| Compound | Space group | Functional | Result |
|---|---|---|---|
| cubic TiCrRuAl | F-43m | DFT-r2SCAN | stiffness coefficient c11 301 GPa; stiffness coefficient c12 116 GPa; stiffness coefficient c44 128 GPa |
| CaAgIn6 | P4/mmm | DFT-r2SCAN | stiffness coefficient c11 53.6 GPa; stiffness coefficient c12 34.2 GPa; stiffness coefficient c13 48.1 GPa; stiffness coefficient c33 55.4 GPa; stiffness coefficient c44 12.0 GPa; stiffness coefficient c66 10.4 GPa |
| monoclinic Ta4BS5 | C2/m | DFT-r2SCAN | stiffness coefficient c46 -10.8 GPa |
| C6H6NBr | P21/m | r²SCAN+rVV10 | stiffness coefficient c46 -0.2 GPa |
| monoclinic Zr5O2 | C2/c | DFT-r2SCAN | stiffness coefficient c44 91.0 GPa; stiffness coefficient c55 84.1 GPa; stiffness coefficient c66 63.3 GPa; stiffness coefficient c15 1.2 GPa; stiffness coefficient c25 3.2 GPa; stiffness coefficient c35 -7.0 GPa |
| monoclinic MnTiTe4 | C2/m | r²SCAN+rVV10 | stiffness coefficient c46 -8.0 GPa |
| monoclinic Hf5C4O | C2/m | DFT-r2SCAN | stiffness coefficient c44 183 GPa; stiffness coefficient c55 188 GPa; stiffness coefficient c66 186 GPa; stiffness coefficient c15 -2.9 GPa; stiffness coefficient c25 -9.7 GPa; stiffness coefficient c35 16.4 GPa |
| triclinic La4Co3CrO12 | P-1 | r²SCAN+U | stiffness coefficient c44 101 GPa; stiffness coefficient c55 76.1 GPa; stiffness coefficient c66 88.0 GPa; stiffness coefficient c14 1.7 GPa; stiffness coefficient c15 9.2 GPa; stiffness coefficient c16 -0.2 GPa |
| tetragonal NdAg2Si2 | I4/mmm | DFT-r2SCAN | stiffness coefficient c11 173 GPa; stiffness coefficient c12 55.9 GPa; stiffness coefficient c13 72.8 GPa; stiffness coefficient c33 174 GPa; stiffness coefficient c44 75.9 GPa; stiffness coefficient c66 54.3 GPa |
| CaIr6Al12 | R-3m | DFT-r2SCAN | stiffness coefficient c11 193 GPa; stiffness coefficient c12 89.8 GPa; stiffness coefficient c13 91.6 GPa; stiffness coefficient c33 216 GPa; stiffness coefficient c44 62.1 GPa; stiffness coefficient c14 -19.1 GPa |
| monoclinic C16H14CdN2O6 | C2/c | r²SCAN+rVV10 | stiffness coefficient c11 18.5 GPa; stiffness coefficient c12 14.2 GPa; stiffness coefficient c13 13.9 GPa; stiffness coefficient c22 51.8 GPa; stiffness coefficient c23 25.7 GPa; stiffness coefficient c33 46.1 GPa |
| La3RhPt | P21/m | DFT-r2SCAN | stiffness coefficient c46 -2.3 GPa |
| cubic BaGeSi | P213 | DFT-r2SCAN | stiffness coefficient c11 83.2 GPa; stiffness coefficient c12 35.4 GPa; stiffness coefficient c44 41.2 GPa |
| triclinic Pd2Au3Bi2 | P-1 | DFT-r2SCAN | stiffness coefficient c45 0.8 GPa; stiffness coefficient c46 0.8 GPa; stiffness coefficient c56 13.5 GPa |
| orthorhombic Ta6NbPd | Cmmm | DFT-r2SCAN | stiffness coefficient c11 286 GPa; stiffness coefficient c12 161 GPa; stiffness coefficient c13 162 GPa; stiffness coefficient c22 268 GPa; stiffness coefficient c23 168 GPa; stiffness coefficient c33 272 GPa |
| KHgSbS3 | C2/c | r²SCAN+rVV10 | stiffness coefficient c44 10.6 GPa; stiffness coefficient c55 12.7 GPa; stiffness coefficient c66 18.0 GPa; stiffness coefficient c15 0.1 GPa; stiffness coefficient c25 -0.1 GPa; stiffness coefficient c35 -0.9 GPa |
| orthorhombic SrSn3Te4 | Cmmm | r²SCAN+rVV10 | stiffness coefficient c44 12.8 GPa; stiffness coefficient c55 57.0 GPa; stiffness coefficient c66 13.0 GPa |
| orthorhombic Sc3PtC4 | Immm | DFT-r2SCAN | stiffness coefficient c44 135 GPa; stiffness coefficient c55 108 GPa; stiffness coefficient c66 127 GPa |
| monoclinic K2SiO2(NH2)2 | P21/c | DFT-r2SCAN | stiffness coefficient c11 39.6 GPa; stiffness coefficient c12 19.8 GPa; stiffness coefficient c13 17.3 GPa; stiffness coefficient c22 57.9 GPa; stiffness coefficient c23 23.1 GPa; stiffness coefficient c33 66.0 GPa |
| triclinic PtRhF6 | P-1 | DFT-r2SCAN | stiffness coefficient c44 40.8 GPa; stiffness coefficient c55 49.9 GPa; stiffness coefficient c66 27.7 GPa; stiffness coefficient c14 18.7 GPa; stiffness coefficient c15 -3.6 GPa; stiffness coefficient c16 1.5 GPa |
| monoclinic Ba5SrPd4 | C2/m | DFT-r2SCAN | stiffness coefficient c11 40.3 GPa; stiffness coefficient c12 11.4 GPa; stiffness coefficient c13 9.9 GPa; stiffness coefficient c22 36.6 GPa; stiffness coefficient c23 15.8 GPa; stiffness coefficient c33 24.5 GPa |
| monoclinic Sr2Cu(PO4)2 | C2/m | DFT-r2SCAN | stiffness coefficient c11 134 GPa; stiffness coefficient c12 50.3 GPa; stiffness coefficient c13 41.9 GPa; stiffness coefficient c22 198 GPa; stiffness coefficient c23 28.8 GPa; stiffness coefficient c33 110 GPa |
| lacunar spinel GaV4Se8 | F-43m | DFT-r2SCAN | stiffness coefficient c11 115 GPa; stiffness coefficient c12 45.2 GPa; stiffness coefficient c44 48.5 GPa |
| monoclinic C12H17OP | P21 | r²SCAN+rVV10 | stiffness coefficient c11 19.0 GPa; stiffness coefficient c12 4.9 GPa; stiffness coefficient c13 10.7 GPa; stiffness coefficient c22 21.7 GPa; stiffness coefficient c23 8.9 GPa; stiffness coefficient c33 19.7 GPa |
| monoclinic HgGeSe | P21/m | r²SCAN+rVV10 | stiffness coefficient c11 37.7 GPa; stiffness coefficient c12 40.6 GPa; stiffness coefficient c13 14.9 GPa; stiffness coefficient c22 74.4 GPa; stiffness coefficient c23 13.8 GPa; stiffness coefficient c33 39.7 GPa |
| TiTaFe2Ir2Al2 | P-4m2 | DFT-r2SCAN | stiffness coefficient c11 386 GPa; stiffness coefficient c12 111 GPa; stiffness coefficient c13 137 GPa; stiffness coefficient c33 365 GPa; stiffness coefficient c44 131 GPa; stiffness coefficient c66 40.6 GPa |
| K2HfBr2Cl4 | C2/m | r²SCAN+rVV10 | stiffness coefficient c44 2.6 GPa; stiffness coefficient c55 5.2 GPa; stiffness coefficient c66 4.3 GPa; stiffness coefficient c15 -2.4 GPa; stiffness coefficient c25 0.3 GPa; stiffness coefficient c35 2.4 GPa |
| orthorhombic Sr2BiAlSe5 | Cmc21 | r²SCAN+rVV10 | stiffness coefficient c11 94.6 GPa; stiffness coefficient c12 27.2 GPa; stiffness coefficient c13 32.3 GPa; stiffness coefficient c22 63.5 GPa; stiffness coefficient c23 34.1 GPa; stiffness coefficient c33 62.7 GPa |
| PtIr2Te6 | C2/m | r²SCAN+rVV10 | stiffness coefficient c44 24.7 GPa; stiffness coefficient c55 56.3 GPa; stiffness coefficient c66 38.4 GPa; stiffness coefficient c15 -13.9 GPa; stiffness coefficient c25 2.0 GPa; stiffness coefficient c35 -14.6 GPa |
| orthorhombic ScCuAu2 | Pmmn | DFT-r2SCAN | stiffness coefficient c44 42.1 GPa; stiffness coefficient c55 32.9 GPa; stiffness coefficient c66 36.0 GPa |
| orthorhombic Cu12Sb3AsS16 | Amm2 | DFT-r2SCAN | stiffness coefficient c44 43.1 GPa; stiffness coefficient c55 43.2 GPa; stiffness coefficient c66 19.5 GPa |
| orthorhombic Ca3Ni2 | Cmmm | DFT-r2SCAN | stiffness coefficient c44 27.9 GPa; stiffness coefficient c55 21.2 GPa; stiffness coefficient c66 23.6 GPa |